First-principles data

1. LaY$_2$In in I-4m2: r2SCAN magnon bandwidth 446 meV, exchange stiffness 2.3 pJ/m